crystal; space group; theory; result
Ti2Co3Ni3; Pmmm; r²SCAN; "Ti 3d PDOS at E_F (states/eV/Ti atom) 0.15; Co 3d PDOS at E_F (states/eV/Co atom) 0.48; Ni 3d PDOS at E_F (states/eV/Ni atom) 0.16"
Mg2Rh2Al; P4/mbm; r²SCAN; "Rh 4d PDOS at E_F (states/eV/Rh atom) 0.26; Al 3p PDOS at E_F (states/eV/Al atom) 0.23"
YbF2; P42/mnm; r²SCAN; "Yb 5d PDOS at E_F (states/eV/Yb atom) 0.010; Yb 4f PDOS at E_F (states/eV/Yb atom) 2.44; F 2p PDOS at E_F (states/eV/F atom) 0.011"
Mn4Y3LaSi4; No. 99; r²SCAN; "La 5d PDOS at E_F (states/eV/La atom) 0.60; La 4f PDOS at E_F (states/eV/La atom) 0.077; Y 4d PDOS at E_F (states/eV/Y atom) 0.48; Mn 3d PDOS at E_F (states/eV/Mn atom) 0.52; Si 3p PDOS at E_F (states/eV/Si atom) 0.059"